{"compound": "Br6In2Zr", "space_group": "P-3m1", "method": "DFT (LDA)", "unit cell volume [Å³]": 264.2, "number of formula units Z": 1}
{"compound": "ordered Ga0.5Al0.5As0.25P0.5Sb0.25", "space_group": "Cmm2", "method": "DFT-PBEsol", "unit cell volume (16 atoms) [Å³]": 366.0}
{"compound": "alpha-GeSe", "method": "DFT (LDA)", "unit cell volume (Z = 4) [Å³]": 174.1, "volume per atom [Å³]": 21.76}
{"compound": "β-InSe", "method": "r2SCAN+rVV10+SOC", "unit cell volume (8 atoms) [Å³]": 236.4}
{"compound": "HgTe", "space_group": "C2/c", "method": "DFT (r2SCAN)", "unit cell volume [Å³]": 529.3, "number of atoms in the cell": 16}
{"compound": "GeHfS6Zr", "space_group": "P3m1", "method": "DFT (LDA)", "unit cell volume (Z = 1) [Å³]": 178.6}
{"compound": "Y2IrNi3", "space_group": "R-3m", "method": "AM05", "unit cell volume (hexagonal axes) [Å³]": 277.1, "number of atoms in the cell": 18, "volume per atom [Å³]": 15.39}
{"compound": "F2GeSe", "space_group": "I-4m2", "method": "r2SCAN+D4", "unit cell volume (16 atoms) [Å³]": 300.6}
{"compound": "NiS5Si2", "space_group": "P6_3/mmc", "method": "r2SCAN+rVV10", "unit cell volume (Z = 2) [Å³]": 306.4}
{"compound": "HMoNbO6", "space_group": "Pc", "method": "DFT (r2SCAN)", "unit cell volume [Å³]": 220.1, "number of formula units Z": 2}
{"compound": "Sn3TiS5Se3", "space_group": "P3m1", "method": "rVV10", "unit cell volume (Z = 1) [Å³]": 287.0, "volume per atom [Å³]": 23.92}
{"compound": "AsLa5N4", "space_group": "Immm", "method": "DFT-PBEsol", "unit cell volume (20 atoms) [Å³]": 403.7, "volume per atom [Å³]": 20.19}
{"compound": "Mn2NiO6", "space_group": "Pnnm", "method": "r2SCAN+U", "unit cell volume [Å³]": 161.8, "number of formula units Z": 2, "volume per atom [Å³]": 8.990}
{"compound": "K8Mo6O24Th", "space_group": "P-1", "method": "DFT (r2SCAN)", "unit cell volume (Z = 2) [Å³]": 1303}
{"compound": "CsY4SnS4", "space_group": "R-3m", "method": "DFT (r2SCAN)", "unit cell volume (hexagonal axes) [Å³]": 777.6, "number of atoms in the cell": 30}
{"compound": "four-layer hexagonal BaO3Ru", "method": "DFT (r2SCAN)", "unit cell volume (20 atoms) [Å³]": 273.0, "volume per atom [Å³]": 13.65}